- B3 BeTe, (110) in-plane biaxial strain of +2.4%: PBEsol frequency of the lowest Γ-point optical mode (negative values denote imaginary frequencies) 438.4 cm-1, directionally averaged lattice thermal conductivity κL at room temperature 66.16 W/mK, average κL at room temperature (isotopically pure) 120.2 W/mK
- cubic SrCl2, (001) in-plane biaxial strain of +3%: PBE+D3(BJ) frequency of the lowest Γ-point optical mode (negative values denote imaginary frequencies) 121.7 cm-1
- hcp Sc, -4.5% axial strain along [0001] at fixed cross-section: PET-OMAD-S (machine-learned potential) frequency of the lowest Γ-point optical mode (negative values denote imaginary frequencies) 140.5 cm-1
- L12 TaCo3: PET-OMAD-S (machine-learned potential) frequency of the lowest Γ-point optical mode (negative values denote imaginary frequencies) 181.2 cm-1
- TaMoN2 (space group P6_3/mmc): PBEsol frequency of the lowest Γ-point optical mode (negative values denote imaginary frequencies) 114.0 cm-1
- TaWTi2 (space group F-43m): SevenNet-l3i5 (machine-learned potential) frequency of the lowest Γ-point optical mode (negative values denote imaginary frequencies) 78.78 cm-1
- PtCu3 (space group Pm-3m), +1.5% biaxial strain in the (111) plane: PBEsol frequency of the lowest Γ-point optical mode (negative values denote imaginary frequencies) 133.0 cm-1, ρph(300 K) in the ab plane 3.423 μΩ·cm, c-axis electron-phonon resistivity at room temperature 2.967 μΩ·cm, λ 0.117, electron mean free path at room temperature 29.91 nm; vs observed: unstrained PtCu3 (Pm-3m): resistivity = 2.7 μΩ cm (298 K, ordered, phonon part only); unstrained PtCu3 (ordered L1_2, Pm-3m): resistivity = 2.7 μΩ cm (298 K, phonon part only, residual resistivity subtracted)
- B3N2P (space group I-4m2): PBEsol frequency of the lowest Γ-point optical mode (negative values denote imaginary frequencies) 349.9 cm-1, direction-averaged optical dielectric constant 7.953, isotropically averaged refractive index n(λ → ∞) 2.820